When orthorhombic YCdAl (Cmcm, No. 63) is calculated with PBEsol, the unit cell volume (Z = 4) is 265.2 Å³.
When tetragonal PdAg2Au9 (P4/mmm, No. 123) is calculated with r2SCAN, the unit cell volume is 206.8 Å³ and the number of atoms in the cell is 12.
When tetragonal GaAlP2 (P-4m2, No. 115) is calculated with PET-OMAD-S (machine-learned potential), the unit cell volume is 81.18 Å³, the number of formula units Z is 1 and the volume per atom is 20.29 Å³.
We ran r²SCAN+U on trigonal MnRuF7 (P3m1, No. 156) and found that its unit cell volume (Z = 1) is 141.7 Å³ and its volume per atom is 15.74 Å³.
When orthorhombic ZrTiNi2Si2 (Pmn21, No. 31) is calculated with PBE, the unit cell volume (12 atoms) is 170.0 Å³.
We ran r2SCAN on orthorhombic Sc5GeSb2 (Pnma, No. 62) and found that its unit cell volume (Z = 4) is 713.6 Å³ and its volume per atom is 22.30 Å³.
When triclinic RbMgAsBr5Cl (P1, No. 1) is calculated with r²SCAN+SOC, the unit cell volume (Z = 1) is 308.4 Å³.
We ran r2SCAN on MnP-type platinum monosilicide and found that its unit cell volume (8 atoms) is 120.6 Å³ and its volume per atom is 15.08 Å³.
When orthorhombic Ga5Al3NSb7 (Pmm2, No. 25) is calculated with r2SCAN, the unit cell volume (Z = 1) is 419.9 Å³.
When monoclinic Cd2Hg2SeTe2S (Cm, No. 8) is calculated with PBEsol, the unit cell volume is 974.8 Å³ and the number of atoms in the cell is 32.
We ran rVV10 on monoclinic Sc4SSeTe4 (Pm, No. 6) and found that its unit cell volume is 281.9 Å³ and its number of atoms in the cell is 10.
We ran GFN1-xTB (tight binding) on rhombohedral Ti4WC5 (R-3m, No. 166) and found that its unit cell volume (hexagonal axes, Z = 3) is 285.9 Å³.
We ran Stillinger-Weber (force field) on trigonal Cd2SSe (P3m1, No. 156) and found that its unit cell volume is 104.9 Å³ and its number of formula units Z is 1.
When titanium(IV) oxide(B) is calculated with GFN1-xTB (tight binding), the unit cell volume (24 atoms) is 253.8 Å³.
When monoclinic NaLiHSiB3O8 (P21/c, No. 14) is calculated with r2SCAN, the unit cell volume (Z = 4) is 591.0 Å³.
When CdSO4 (R-3) is calculated with r²SCAN+rVV10, the unit cell volume (hexagonal axes, 36 atoms) is 445.0 Å³.